formula  functional  unit cell volume [Å³]  number of atoms in the cell
CsCl-type ScCd  DFT (PBEsol)  42.34  2